Calculated properties

Compound & Symmetry & Theory & Wavelength (dip in reflectance) [nm] & Reflectance (dip in reflectance) [%] \\
\hline
Sc5SiS4 & I4/m & r²SCAN & 710 & 20 \\
Ti2NiPdCu2Ga2 & P-4m2 & r²SCAN & 440 & 41 \\